Computed values

Calculations on VTiSbO6 (#113) with r²SCAN+U yield a volume per atom of 11 Å³ per atom.